crystal  symmetry  method  remark  magnetic moment [μB/formula unit]
monoclinic Co$_{6}$Ga$_{2}$Al  C2/m, #12  HSEsol  another spin order may be lower  10.30
hexagonal Li$_{17}$Sr$_{2}$  P6/mmm, #191  r²SCAN  -  0.00
BeThN2  Pnma  r²SCAN  -  0.00
KMn4Sb3  P4/mmm  r²SCAN  -  0.00
Fe2Ir  I4/mmm  r²SCAN  -  6.94
triclinic SnSi$_{2}$O$_{5}$  P$\bar{1}$, #2  r²SCAN+rVV10  -  0.00
tetragonal LaPdBiSb  P4/nmm, #129  r²SCAN  -  0.00
BiAl(BO3)2  R-3, no. 148  r²SCAN+rVV10  -  0.00